Cu<sub>2</sub>AgPSe<sub>4</sub> (#121), F<sub>Se</sub>, in the growth that favours it most by r²SCAN with HSE06 band edges → formation energy in the -1 charge state with the Fermi level at the valence band maximum 2.25 eV
CuY<sub>3</sub>GeSe<sub>7</sub> (#173), V<sub>Y</sub>, in the growth that favours it most by r²SCAN with HSE06 band edges (remark: further charges may be stable) → formation energy in the +3 charge state with the Fermi level at the valence band maximum 2.75 eV, formation energy in the +1 charge state with the Fermi level at the valence band maximum 2.39 eV, formation energy in the -1 charge state with the Fermi level at the valence band maximum 3.61 eV, formation energy in the -2 charge state with the Fermi level at the valence band maximum 3.79 eV, formation energy in the -3 charge state with the Fermi level at the valence band maximum 4.80 eV
CaCN2 (R-3m), Mg on Ca's site, in the growth that favours it most by r²SCAN with HSE06 band edges → formation energy in the 0 charge state with the Fermi level at the valence band maximum 0.24 eV, formation energy in the -2 charge state with the Fermi level at the valence band maximum 10.74 eV
BiGeTe<sub>3</sub> (#162), Se<sub>Te</sub>, in the growth that favours it most by r²SCAN+rVV10 with HSE06 band edges → formation energy in the 0 charge state with the Fermi level at the valence band maximum 0.01 eV, formation energy in the -2 charge state with the Fermi level at the valence band maximum 1.69 eV